Computed values

r2SCAN run on orthorhombic Gd3AlO6 (Cmc21) finished: effective electron mass in the a direction = 1.8 mₑ, electron effective mass along [010] = 4.4 mₑ, conduction-band effective mass along c = 4.5 mₑ
HSE06 + SOC run on trigonal SrZn2N2 (P-3m1), holes finished: (S²σ/τ)_max at T = 300 K subject to abs(S) ≥ 100 μV/K = 10 ×10¹⁰ W/(m K² s)
r2SCAN+rVV10 run on rhombohedral Pt5Te6 (R-3m) finished: formation energy from the elements = -0.39 eV atom⁻¹
r2SCAN+rVV10 run on monoclinic ZrTiS4 (C2/m) finished: formation energy relative to the convex hull = 24 meV/atom, cohesive energy of the solid = 5.50 eV atom⁻¹, density ρ = 3.51 g/cm³
r2SCAN run on Y3RhSe2 (Immm) finished: shear elastic modulus = 38.6 GPa, Young's modulus = 99.1 GPa, Poisson's coefficient ν = 0.28, density ρ = 6.03 g/cm³, bulk modulus (K) = 76.0 GPa, elastic anisotropy index Aᵁ = 0.29
r2SCAN+rVV10 shifted to the HSE06 gap run on tetragonal Ca4P2Te (I-42d) finished: theoretical absorption onset relative to the band gap = 0.11 eV, direct optical absorption onset E_onset at 10 μm⁻¹ = 2.89 eV, direct contribution to the absorption coefficient at 589 nm = 0.00 per μm, η_max of an ideal 0.5 μm thick solar cell (direct transitions only) = 11.4 %
r2SCAN+rVV10 run on monoclinic La4MgTe7 (Cm) finished: elastic modulus c11 = 68.0 GPa, elastic modulus c12 = 33.1 GPa, elastic modulus c13 = 33.7 GPa, elastic modulus c22 = 84.4 GPa, elastic modulus c23 = 28.0 GPa, elastic modulus c33 = 67.0 GPa
r2SCAN run on hexagonal CrRh2 (P63/mmc) finished: formation energy from the elements = -0.09 eV atom⁻¹